Calculated properties

When TiNb2P (Cmcm) is calculated with r2SCAN, the worst-axis ρ_0λ is 16.9 ×10⁻¹⁶ Ω m².
We ran r2SCAN on CoAgSn2 (P-3m1) and found that its heat of formation is 0.11 eV/atom.
We ran r2SCAN on SrNb4O6 (P4/mmm) and found that its superconducting pairing gap is 0.021 meV, its relative variation of the superconducting energy gap Δ is 250 %, its London penetration length is 75 nm, its coherence length in the superconducting state is 3500 nm, its renormalized Sommerfeld coefficient γ_0(1 + λ_ep) is 7.2 mJ/(K² mol of formula units) and its density of states at the Fermi level for both spins is 0.21 per eV per atom.
We ran r2SCAN on As1 Au2 O8 P1 (#81) and found that its heat of formation is -1.09 eV/atom.
When La9B3C6Br5 (Pmmn) is calculated with r2SCAN, the heat of formation is -1.12 eV/atom.
When Dy1 Pm1 Rb2 Se4 (#10) is calculated with r2SCAN+rVV10, the average Rb Bader charge is 0.79 e, the average Pm Bader charge is 1.88 e, the average Dy Bader charge is 1.91 e and the average Se Bader charge is -1.34 e.
When ZrW2MoSi4 (C2/m) is calculated with RPA@r2SCAN (remark: doubtful: it includes the strain energy of another functional's geometry), the heat of formation is 0.03 eV/atom.
When Sc5Ir4Ag (P4/mmm) is calculated with r2SCAN, the absorption cross section per unit volume of a small sphere in water from 400 to 700 nm is 23 μm²/μm³ and the absorption cross section per unit volume of a small sphere in water from 700 to 1350 nm is 4.0 μm²/μm³.
When Ag1 Ca5 Ga4 (#123) is calculated with r2SCAN, the ε_1 at 633 nm is -11 and the imaginary part of the dielectric function at 633 nm is 9.4.
When Cr1 Ir1 Ni6 (#139) is calculated with r2SCAN, the worst-axis ρ_0λ is 8.32 ×10⁻¹⁶ Ω m² and the degree of transport spin polarisation is -41 %.
We ran r2SCAN+rVV10 on Br6 Ir1 K1 Li1 (#163) and found that its η_Q(Br) is 0.16, its magnitude of the Br quadrupole coupling constant is 338 MHz and its max. NQR freq. (Br) is 170 MHz.
When an O vacancy defect in Cd2 Mg1 O4 Zn1 (#74) (8i site at (0.23, 0.25, 0.49), under the growth conditions most favorable for the defect) is calculated with r2SCAN with HSE06 band edges (remark: further charges may be stable), the E_f(q = +2, E_F = E_VBM) is -2.39 eV, the E_f(q = +1, E_F = E_VBM) is -0.66 eV and the E_f(q = 0, E_F = E_VBM) is 1.18 eV.
We ran r2SCAN on Au5 Ba4 Sr1 (#123) and found that its Fermi-level DOS projected onto Ba 5d orbitals (per eV per Ba atom) is 1.07, its Fermi-level DOS projected onto Sr 4d orbitals (per eV per Sr atom) is 0.79 and its Fermi-level DOS projected onto Au 5d orbitals (per eV per Au atom) is 0.054.
We ran r2SCAN on Co1 Ge3 Nd1 (#107) and found that its principal component of the electric field gradient at the cobalt site is -2.68 ×10²¹ V/m², its η_Q(Co) is 0.00, its magnitude of the Co quadrupole coupling constant is 27.2 MHz and its max. NQR freq. (Co) is 5.83 MHz.
We ran r2SCAN+rVV10 shifted to the HSE06 gap on FeC₆O₂N₆H₈ (#12) and found that its real part of the refractive index at 589 nm with the electric field 5° off the a axis is 1.47, its refractive index (589 nm, nearly ⊥ ab plane) is 1.60 and its RI at 589 nm (along b) is 1.90.
When Cu2 S1 Te2 Zr1 (#12) is calculated with r2SCAN, the B/G ratio is 2.08, the longitudinal sound velocity is 3.64 km s⁻¹, the transverse speed of sound is 1.97 km s⁻¹, the Debye-averaged speed of sound is 2.20 km s⁻¹, the Debye temperature θ_D is 228 K and the amorphous limit of the lattice thermal conductivity is 0.51 W/mK.
When a F vacancy defect in Ba1 F1 P1 Zn1 (#129) is calculated with DD-RSH-CAM, the (+/0) defect level above the top of the valence band is 1.73 eV and the (+/0) defect level below the bottom of the conduction band is 0.01 eV.
We ran r2SCAN on B3 H4 Na3 O8 (#9) and found that its centre of the most intense infrared absorption band is 2892 cm⁻¹, its integrated IR intensity (strongest peak) is 1948 km/mol, its sum of infrared (IR) band intensities is 15467 km/mol and its highest LO frequency of the IR-active modes is 3456 cm⁻¹.
When Fe5 Ir3 (#65) is calculated with r2SCAN, the V/N is 13.2 Å^3/atom.
When As2 In1 K1 Li1 (#12) is calculated with r2SCAN+rVV10, the E_above_hull is 39 meV atom⁻¹, the cohesive energy is 2.85 eV/atom and the calculated density is 4.15 g/cm3.
We ran HSE06 + spin-orbit coupling on Ge₀.₇₁₈₇₅Si₀.₂₈₁₂₅/Ge₀.₈₇₅Si₀.₁₂₅ on a (001) Si substrate and found that its band offset CBM(second layer) − CBM(first layer) is 0.070 eV, its band offset VBM(first layer) − VBM(second layer) is -0.166 eV, its calculated band gap of the first layer is 0.630 eV and its calculated band gap of the second layer is 0.534 eV.
We ran r2SCAN on Hf1 Sc3 Zn4 (#123) and found that its density of states at the Fermi level with spin-orbit coupling is 0.79 per eV per atom and its spin-orbit-corrected cohesive energy E_coh is 3.35 eV/atom.
When In2Sn5 (Immm) is calculated with r2SCAN, the spectral width of the indefinite-permittivity range is 0.00 eV and the average imaginary part of the interband relative permittivity (800–2500 nm) is 77.
When cubic CsPbCl₃ (#221) is calculated with vdW-DF2, the bulk modulus B is 22 GPa. In experiments on CsPbCl3 (Pm-3m), the bulk modulus is 20.5 GPa (cubic perovskite, 323 K, adiabatic, from single-crystal constants, pulse ultrasonic elastic constants).